First-principles data

Formula	Space group	Functional	Cell volume V (6 atoms) [Å³]
SnWTe4	P3m1	rev-vdW-DF2	171.0